| crystal | space group | theory | result |
|---|---|---|---|
| MoTiN | P4/nmm | r2SCAN | unit cell volume 70.74 Å³; number of formula units Z 2 |
| Sc<sub>2</sub>CaS<sub>4</sub> | Pnma | r2SCAN | unit-cell volume 584.9 Å³; number of formula units Z 4 |
| Zn<sub>3</sub>Hg<sub>3</sub>Se<sub>2</sub>Te<sub>4</sub> | Pmm2 | PET-MAD-S 1.6 (machine-learned potential) | unit cell volume (Z = 1) 356.9 Å³; volume per atom 29.74 Å³ |
| Ag5In2 | Cccm | PBEsol | volume of the unit cell 519.4 Å³; number of atoms in the cell 28 |
| Ti2PdNi3Al2 | P-4m2 | r2SCAN-L | cell volume V (8 atoms) 106.1 Å³ |
| NaCl-type SnSe | - | rev-vdW-DF2 | unit-cell volume (8 atoms) 217.8 Å³ |
| HgZnSSe | Cm | BLYP | unit cell volume 431.5 Å³; number of formula units Z 4 |
| In<sub>2</sub>AuSc<sub>3</sub> | P4/mmm | PET-MAD-S 1.6 (machine-learned potential) | volume of the unit cell 128.6 Å³; number of atoms in the cell 6 |
| La<sub>4</sub>N<sub>2</sub>S<sub>3</sub> | C2/m | PBE | unit cell volume (Z = 2) 456.7 Å³ |
| Pd<sub>3</sub>La<sub>2</sub> | Immm | PBEsol | unit cell volume (Z = 2) 217.2 Å³; volume per atom 21.72 Å³ |
| GaInSc<sub>2</sub>O<sub>6</sub> | R3 | PET-OMAD-S (machine-learned potential) | cell volume (hexagonal axes, 30 atoms) 342.0 Å³ |
| InRhMg | P4<sub>2</sub>/mmc | r2SCAN | unit cell volume (Z = 2) 121.3 Å³ |
| AlBN2 | P-6m2 | LDA | unit-cell volume (Z = 1) 51.72 Å³ |
| C<sub>26</sub>H<sub>18</sub>N<sub>4</sub>Ni | Cmc2<sub>1</sub> | r2SCAN+rVV10 | unit cell volume 1770 Å³; number of atoms in the cell 196; volume per atom 9.030 Å³ |
| AlGaP<sub>2</sub> | R3m | PBEsol | conventional cell volume (hexagonal axes) 247.0 Å³; number of formula units Z 3; volume per atom 20.58 Å³ |
| ReKCsF<sub>6</sub> | P-31c | r2SCAN | cell volume V 405.0 Å³; number of atoms in the cell 18; volume per atom 22.50 Å³ |